Ga2ZnSiN4 in I-4
functional: HSE06
net moment: 0.00 μB/formula unit

Ca2MnV2O8 in C2/m
functional: r2SCAN
remark: another spin order may be lower
net moment: 5.00 μB/formula unit

AmNa2Cl6 in P42/mnm
functional: r2SCAN+rVV10
net moment: 0.00 μB/formula unit

MnSiO3 clinopyroxene
functional: LDA
remark: in its own antiferromagnetic order
net moment: 0.00 μB/formula unit